Compound	Space group	Functional	Mean energy of a set of vacancies with the RPA's correction [eV]
L12 Fe3Ga	Pm-3m, No. 221	r2SCAN with the RPA's correction	1.94